Simulation summary

crystal & symmetry & case & theory & remark & result \\
\hline
C2/c BiVO4(110) on P-3m1 SnS2(0001) & - & - & r²SCAN+rVV10 with HSE06 band edges & - & valence offset (film less substrate) 0.73 eV; conduction offset (film less substrate) 1.59 eV \\
Cs$_{2}$NaTl$_{3}$Br$_{6}$ & C2/m, no. 12 & - & r²SCAN+rVV10 shifted to the HSE06 gap & - & refractive index at long wavelengths 1.90; electronic permittivity 3.60; refractive index at 589 nm 1.96; birefringence at long wavelengths 0.017; birefringence at 589 nm 0.020; Abbe number 21 \\
cubic perovskite BaPbO$_{3}$ & - & - & r²SCAN+rVV10 & - & net moment 0.0 μB per atom \\
MoTeS/PtSSe heterobilayer & - & - & r²SCAN+rVV10 with HSE06 band edges & this method failed a lab check: barrier for holes & hole barrier from the lower sheet into the upper 0.125 eV \\
N & C222$_{1}$, no. 20 & 1.5 GPa & HSE06+BSE & - & median energy of the optical transitions 12.52 eV \\
(001) PbFCl-type NdSF surface & - & d$_{slab}$ = 13.6 Å & PBEsol & - & surface electron affinity 5.5 eV \\
SrBi$_{2}$O$_{4}$ & C2/m, no. 12 & -1.5% biaxial strain parallel to (100) & HSE06+D3(BJ) & - & computed band gap 3.7 eV \\
YAsTe & P4/nmm, no. 129 & 3 GPa & r²SCAN & - & lowest optical phonon at the zone centre (negative if imaginary) -40.56 cm⁻¹ \\